DFT (PBEsol) predicts that PtCd2 (Fm-3m) has a unit cell volume of 254.8 Å³ and a number of formula units Z of 4.
MACE-MPA-0 (machine-learned potential) predicts that WGeSn (C2/m) has a unit-cell volume of 206.6 Å³ and a number of formula units Z of 4.
r2SCAN meta-GGA gives TiMoGaC (P-6m2) a unit cell volume (Z = 2) of 106.1 Å³.
MACE-MPA-0 (machine-learned potential) gives tetragonal In4N3P (No. 121) a volume of the conventional unit cell of 288.2 Å³ and a number of formula units Z of 2.
r2SCAN meta-GGA gives rhombohedral Cs3Y2(NH2)9 (No. 167) a cell volume (hexagonal axes, 192 atoms) of 2340 Å³ and a volume per atom of 12.19 Å³.
WC predicts that LiMg2Pd (Fm-3m) has a cell volume V (16 atoms) of 266.9 Å³ and a volume per atom of 16.68 Å³.
DFT-LDA gives TiHfC2 (P63mc) a unit cell volume (8 atoms) of 106.9 Å³ and a volume per atom of 13.36 Å³.
WC predicts that tetragonal BaAg2Se2 (No. 139) has a unit cell volume of 243.7 Å³ and a number of formula units Z of 2.
PET-OMAD-S (machine-learned potential) predicts that tetragonal YCuOTe (No. 129) has a volume of the unit cell of 145.0 Å³, a number of formula units Z of 2 and a volume per atom of 18.13 Å³.
optB88-vdW gives empressite (AgTe) (remark: it relaxed far from the starting structure) a unit cell volume (32 atoms) of 861.8 Å³.
PET-OMat-S (machine-learned potential) predicts that trigonal Co3In2 (No. 164) has a conventional cell volume of 80.61 Å³ and a number of formula units Z of 1.
HSE06 hybrid DFT predicts that monoclinic ordered NbMo2.5W2.5 (No. 13) has a unit cell volume of 382.3 Å³, a number of atoms in the cell of 24 and a volume per atom of 15.93 Å³.